Computed values

1. O3PtSr in #63: r²SCAN elastic constant (C44) 72.4 GPa, elastic constant (C55) 56.1 GPa, elastic constant (C66) 83.0 GPa
2. K2O4U in #139: r²SCAN elastic constant (C11) 171 GPa, elastic constant (C12) 25.9 GPa, elastic constant (C13) 33.2 GPa, elastic constant (C33) 93.7 GPa, elastic constant (C44) 16.0 GPa, elastic constant (C66) 32.4 GPa
3. CHCl3 in #62: r2SCAN+rVV10 elastic constant (C44) 6.9 GPa, elastic constant (C55) 5.8 GPa, elastic constant (C66) 3.9 GPa
4. Ag5La4Rh2 in #10: r²SCAN elastic constant (C46) 3.3 GPa
5. AlAuMoTi in #47: r²SCAN elastic constant (C11) 224 GPa, elastic constant (C12) 163 GPa, elastic constant (C13) 142 GPa, elastic constant (C22) 264 GPa, elastic constant (C23) 111 GPa, elastic constant (C33) 293 GPa
6. double perovskite Ba2NbO6Sc: r²SCAN elastic constant (C11) 296 GPa, elastic constant (C12) 92.5 GPa, elastic constant (C44) 99.9 GPa
7. CCuTi3 in #63: r²SCAN elastic constant (C11) 312 GPa, elastic constant (C12) 111 GPa, elastic constant (C13) 88.3 GPa, elastic constant (C22) 220 GPa, elastic constant (C23) 99.8 GPa, elastic constant (C33) 326 GPa
8. AgBaInSn2 in #107: r²SCAN elastic constant (C11) 63.3 GPa, elastic constant (C12) 38.0 GPa, elastic constant (C13) 42.9 GPa, elastic constant (C33) 66.5 GPa, elastic constant (C44) 25.6 GPa, elastic constant (C66) 21.6 GPa
9. YScNiZn in F-43m: r²SCAN elastic constant (C11) 133 GPa, elastic constant (C12) 60.4 GPa, elastic constant (C44) 20.7 GPa
10. S4SbSc5 in #71: r²SCAN elastic constant (C44) 35.4 GPa, elastic constant (C55) 95.3 GPa, elastic constant (C66) 34.9 GPa
11. LiMnO(AsO4) in P-1: r2SCAN+U elastic constant (C11) 204 GPa, elastic constant (C12) 55.8 GPa, elastic constant (C13) 51.0 GPa, elastic constant (C22) 200 GPa, elastic constant (C23) 74.8 GPa, elastic constant (C33) 252 GPa
12. AuRuZn2 in #123: r²SCAN elastic constant (C11) 272 GPa, elastic constant (C12) 122 GPa, elastic constant (C13) 144 GPa, elastic constant (C33) 221 GPa, elastic constant (C44) 101 GPa, elastic constant (C66) 82.0 GPa
13. Se2SnY3 in #71: r2SCAN+rVV10 elastic constant (C11) 126 GPa, elastic constant (C12) 20.9 GPa, elastic constant (C13) 66.9 GPa, elastic constant (C22) 184 GPa, elastic constant (C23) 18.7 GPa, elastic constant (C33) 128 GPa
14. full-Heusler Fe2SiZr: r²SCAN elastic constant (C11) 415 GPa, elastic constant (C12) 121 GPa, elastic constant (C44) 114 GPa
15. MgRh2Al2 in P4/mbm: r²SCAN elastic constant (C11) 207 GPa, elastic constant (C12) 168 GPa, elastic constant (C13) 70.4 GPa, elastic constant (C33) 358 GPa, elastic constant (C44) 78.2 GPa, elastic constant (C66) 55.8 GPa
16. Nb2Ru3Zn in #65: r²SCAN elastic constant (C44) 111 GPa, elastic constant (C55) 109 GPa, elastic constant (C66) 105 GPa
17. CaHfO6Y2 in #146: r²SCAN elastic constant (C11) 267 GPa, elastic constant (C12) 131 GPa, elastic constant (C13) 86.1 GPa, elastic constant (C33) 181 GPa, elastic constant (C44) 66.3 GPa, elastic constant (C14) 8.5 GPa
18. Sr3Ca3As4P2 in P-62m: r2SCAN+rVV10 elastic constant (C11) 87.9 GPa, elastic constant (C12) 33.6 GPa, elastic constant (C13) 27.3 GPa, elastic constant (C33) 96.5 GPa, elastic constant (C44) 31.4 GPa
19. NiO24P6Sb3 in #146: r2SCAN+U elastic constant (C15) 1.4 GPa
20. Br12V2W in #12: r2SCAN+U+rVV10 elastic constant (C11) 38.8 GPa, elastic constant (C12) 11.8 GPa, elastic constant (C13) 6.6 GPa, elastic constant (C22) 41.1 GPa, elastic constant (C23) 5.8 GPa, elastic constant (C33) 29.1 GPa
21. Ca9Mn2N8 in #8: r²SCAN elastic constant (C44) 47.4 GPa, elastic constant (C55) 36.3 GPa, elastic constant (C66) 48.5 GPa, elastic constant (C15) 15.6 GPa, elastic constant (C25) -1.7 GPa, elastic constant (C35) 24.9 GPa
22. B4O12Sb2Sr in #15: r²SCAN elastic constant (C44) 53.7 GPa, elastic constant (C55) 54.5 GPa, elastic constant (C66) 58.7 GPa, elastic constant (C15) 35.8 GPa, elastic constant (C25) -11.5 GPa, elastic constant (C35) -22.2 GPa
23. VPdAu in C2/c: r²SCAN elastic constant (C11) 285 GPa, elastic constant (C12) 115 GPa, elastic constant (C13) 76.4 GPa, elastic constant (C22) 263 GPa, elastic constant (C23) 112 GPa, elastic constant (C33) 283 GPa
24. CuO6RuSr2 in #8: r²SCAN elastic constant (C11) 246 GPa, elastic constant (C12) 94.3 GPa, elastic constant (C13) 103 GPa, elastic constant (C22) 250 GPa, elastic constant (C23) 88.8 GPa, elastic constant (C33) 254 GPa